compound & space group & case & method & remark & result \\
\hline
CeMg2Si2-type BaPd2As2 & - & - & DFT (r2SCAN) & - & bulk resistivity at room temperature 27.5 μΩ·cm \\
eta-Hf3N2 & R-3m, rhombohedral & - & DFT (r2SCAN) & - & Hf 5d electron count per atom (filled states) 2.6; centroid of the occupied Hf 5d PDOS (E_F = 0) -3.01 eV; N 2p electron count per atom (filled states) 4.1; centroid of the occupied N 2p PDOS (E_F = 0) -5.51 eV \\
orthorhombic TmAgSe2 & P212121, orthorhombic & Tm self-interstitial, in the growth regime where the defect forms most readily & r2SCAN with HSE06 band edges & From another starting structure this defect rearranged the whole cell, so a lower form exists, its energies are upper limits, and its levels may be wrong & defect formation energy at the valence band maximum (q = +3) 0.34 eV; defect formation energy at the valence band maximum (q = +2) 1.85 eV; defect formation energy at the valence band maximum (q = +1) 3.50 eV; defect formation energy at the valence band maximum (q = 0) 5.39 eV; defect formation energy at the valence band maximum (q = -1) 7.45 eV; defect formation energy at the valence band maximum (q = -2) 10.18 eV \\
orthorhombic DyCo2In & Pmma, orthorhombic & - & DFT (r2SCAN) & - & density of states at the Fermi level 0.55 per eV per atom \\
tetragonal Co8NiSi4B2 & I-42m, tetragonal & - & DFT (r2SCAN) & - & elastic stiffness C11 383 GPa; elastic stiffness C12 158 GPa; elastic stiffness C13 158 GPa; elastic stiffness C33 357 GPa; elastic stiffness C44 112 GPa; elastic stiffness C66 126 GPa \\
PrPdP & P63/mmc & - & hybrid DFT (HSE06) & - & thermoelectric power of the undoped crystal at room temperature -8 μV K⁻¹; thermoelectric power of the undoped crystal at 600 K -15 μV K⁻¹; thermoelectric power of the undoped crystal at 900 K -19 μV K⁻¹ \\
cubic Zr6Pd7Al16 & Fm-3m, cubic & - & DFT (r2SCAN) & - & enthalpy of formation -0.80 eV atom⁻¹ \\
orthorhombic CsGaCrF6 & Imma, orthorhombic & - & hybrid DFT (HSE06) & - & theoretical band gap 2.75 eV \\
monoclinic In(NH3)(NH2)F2 & P21/c, monoclinic & - & r2SCAN+rVV10 shifted to the HSE06 gap & - & direct-transition absorption onset at α = 1 × 10⁴ cm⁻¹ 5.81 eV; theoretical optical absorption onset relative to E_g 0.49 eV; direct-transition absorption onset at α = 10 × 10⁴ cm⁻¹ 6.83 eV; coefficient of direct absorption for 589 nm light 0.00 per μm; theoretical maximum power conversion efficiency of a 0.5 μm thick solar cell from direct absorption 0.0 % \\
monoclinic LiCa2CeTe4 & P2/m, monoclinic & - & r2SCAN+rVV10 shifted to the HSE06 gap & - & refractive index at 589 nm in a direction 46° from the a axis 2.69; index of refraction along b at a wavelength of 589 nm 2.72; refractive index at 589 nm at 27° to the c axis 2.78 \\
rhombohedral ScBiRu2O6 & R3, rhombohedral & Al substituting for Sc, 1-in-4 replacement & PET-OMat-S (machine-learned potential) & - & energy of substitution 1.92 eV \\
orthorhombic K2Pd3US6 & Fmmm, orthorhombic & - & DFT (r2SCAN) & - & E above hull 0.0 meV atom⁻¹; crystal binding energy relative to isolated atoms 4.23 eV atom⁻¹; density ρ 4.72 g/cc \\